Computed values

r²SCAN shifted to the HSE06 gap predicts that Fr3MoH8 (I-42m, tetragonal) has a refractive index at long wavelengths of 1.86, an electronic permittivity of 3.45, a refractive index at 589 nm of 1.90, a birefringence at long wavelengths of 0.006, a birefringence at 589 nm of 0.012 and a Abbe number of 23.
r²SCAN shifted to the HSE06 gap+SOC gives La3BiO4Cl4 (Amm2, orthorhombic) a refractive index at long wavelengths of 2.07, an electronic permittivity of 4.28, a refractive index at 589 nm of 2.12, a birefringence at long wavelengths of 0.068, a birefringence at 589 nm of 0.075 and a Abbe number of 29.
r²SCAN shifted to the HSE06 gap predicts that Li4CuOsO6 (C2) has a refractive index at long wavelengths of 2.84, an electronic permittivity of 8.06, a birefringence at long wavelengths of 0.755, a birefringence at 589 nm of 1.340, an onset of direct absorption at 1 per μm of 1.39 eV and a theoretical onset above band gap of 0.12 eV.
r²SCAN shifted to the HSE06 gap predicts that Cs2RbNdF6 (P21/c, monoclinic) has a refractive index at long wavelengths of 1.47, an electronic permittivity of 2.15, a refractive index at 589 nm of 1.47, a birefringence at long wavelengths of 0.003, a birefringence at 589 nm of 0.003 and a Abbe number of 83.
r²SCAN shifted to the HSE06 gap gives Na2Al2As3 (P21/c) a refractive index at long wavelengths of 2.80, an electronic permittivity of 7.82, a refractive index at 589 nm of 3.18, a birefringence at long wavelengths of 0.228, a birefringence at 589 nm of 0.284 and an onset of direct absorption at 1 per μm of 1.96 eV.
r²SCAN+rVV10 shifted to the HSE06 gap predicts that Cs2CN2 (Immm, orthorhombic) has a refractive index at long wavelengths of 1.71, an electronic permittivity of 2.92, a refractive index at 589 nm of 1.75, a birefringence at long wavelengths of 0.291, a birefringence at 589 nm of 0.328 and a Abbe number of 26.
r²SCAN shifted to the HSE06 gap predicts that CaLa2O4 (Pnma, orthorhombic) has a refractive index at long wavelengths of 2.00, an electronic permittivity of 3.99, a refractive index at 589 nm of 2.04, a birefringence at long wavelengths of 0.050, a birefringence at 589 nm of 0.053 and a Abbe number of 36.
r²SCAN+rVV10 shifted to the HSE06 gap predicts that TaAsPCl13 (Cmc21) has a refractive index at long wavelengths of 1.88, an electronic permittivity of 3.54, a refractive index at 589 nm of 1.94, a birefringence at long wavelengths of 0.008, a birefringence at 589 nm of 0.007 and a Abbe number of 20.
r²SCAN shifted to the HSE06 gap gives YZnNpO6 (P-31c, trigonal) a refractive index at long wavelengths of 2.16, an electronic permittivity of 4.68, a refractive index at 589 nm of 2.26, a birefringence at long wavelengths of 0.100, a birefringence at 589 nm of 0.122 and a Abbe number of 14.
r²SCAN+rVV10 shifted to the HSE06 gap gives Pb2HgO2Br2 (C2/m, monoclinic) a refractive index at long wavelengths of 2.32, an electronic permittivity of 5.38, a refractive index at 589 nm of 2.44, a birefringence at long wavelengths of 0.106, a birefringence at 589 nm of 0.124 and a Abbe number of 15.
r²SCAN shifted to the HSE06 gap predicts that Ca2La2MgTi3O12 (P21/c) has a refractive index at long wavelengths of 2.19, an electronic permittivity of 4.79, a refractive index at 589 nm of 2.26, a birefringence at long wavelengths of 0.044, a birefringence at 589 nm of 0.047 and a Abbe number of 22.
r²SCAN shifted to the HSE06 gap gives K2SnO2 (P212121) a refractive index at long wavelengths of 1.90, an electronic permittivity of 3.60, a refractive index at 589 nm of 2.00, a birefringence at long wavelengths of 0.072, a birefringence at 589 nm of 0.117 and a Abbe number of 10.
r²SCAN shifted to the HSE06 gap gives Pb3UO6 (Pnma, orthorhombic) a refractive index at long wavelengths of 2.26, an electronic permittivity of 5.12, a refractive index at 589 nm of 2.36, a birefringence at long wavelengths of 0.092, a birefringence at 589 nm of 0.107 and a Abbe number of 18.
r²SCAN shifted to the HSE06 gap gives AcGaF6 (R-3m, rhombohedral) a refractive index at long wavelengths of 1.55, an electronic permittivity of 2.41, a refractive index at 589 nm of 1.56, a birefringence at long wavelengths of 0.022, a birefringence at 589 nm of 0.022 and a Abbe number of 100.
r²SCAN shifted to the HSE06 gap gives Sr6Si2O (P21/c) a refractive index at long wavelengths of 3.55, an electronic permittivity of 12.6, a refractive index at 589 nm of 4.24, a birefringence at long wavelengths of 0.262, a birefringence at 589 nm of 0.248 and an onset of direct absorption at 1 per μm of 0.81 eV.
r²SCAN shifted to the HSE06 gap predicts that IrPTe (Pmn21, orthorhombic) has a refractive index at long wavelengths of 3.86, an electronic permittivity of 14.9, a refractive index at 589 nm of 4.91, a birefringence at long wavelengths of 0.206, a birefringence at 589 nm of 0.868 and an onset of direct absorption at 1 per μm of 1.89 eV.